r2SCAN meta-GGA gives In4Ga3P5Bi2 (space group R3m) a conventional cell volume (hexagonal axes, 42 atoms) of 914.6 Å³.

r2SCAN meta-GGA gives Cs2Cu4ScReTe4Se4 (space group C2) a volume of the conventional unit cell of 1062 Å³ and a number of formula units Z of 2.

rMS-RPBEl predicts that A15 Mo3Ge has a unit cell volume of 120.0 Å³, a number of atoms in the cell of 8 and a volume per atom of 15.00 Å³.

DFT (PBEsol) predicts that MnIr2 (space group Cmmm) has a unit cell volume (Z = 4) of 158.4 Å³ and a volume per atom of 13.20 Å³.

r2SCAN meta-GGA gives cubic perovskite cesium cadmium chloride a volume of the unit cell of 145.9 Å³ and a number of atoms in the cell of 5.

r2SCAN meta-GGA predicts that Rb5AuO2Te (space group P4/mmm) has a conventional cell volume (Z = 1) of 306.4 Å³.

r2SCAN meta-GGA gives TaGeSi (space group Fdd2) a unit cell volume (24 atoms) of 369.7 Å³.

r2SCAN meta-GGA predicts that ScNi5 (space group P6_3mc) has a volume of the unit cell of 145.7 Å³ and a number of formula units Z of 2.

rVV10 predicts that C6H10Cl4N4Pt (space group P-1) has a volume of the unit cell (25 atoms) of 310.3 Å³ and a volume per atom of 12.41 Å³.

DFT (PBE) gives Al5AsSb4 (space group P4/mmm) a unit-cell volume of 219.0 Å³, a number of formula units Z of 1 and a volume per atom of 21.90 Å³.

SevenNet-0 (machine-learned potential) predicts that UFeS3 (space group Cmcm) has a unit-cell volume (20 atoms) of 331.0 Å³.

r2SCAN+U predicts that CrHfF6 (space group I4/mmm) has a unit cell volume (16 atoms) of 276.6 Å³.